Simulation summary

crystal & space group & method & result \\
\hline
CoAlCl6 & C2/m & r2SCAN+rVV10 & cell volume V 669.1 Å³; number of atoms in the cell 32 \\
CdAl$_2$S$_2$O$_2$ & Imma & PBEsol & unit cell volume 397.5 Å³; number of atoms in the cell 28 \\
Ba3Fe2O5Te & P4/mmm & r²SCAN & unit cell volume (Z = 1) 196.8 Å³ \\
Y-Ni-Pb compound Y$_2$Ni$_2$Pb & P4/mbm & r²SCAN & volume of the unit cell 203.3 Å³; number of formula units Z 2 \\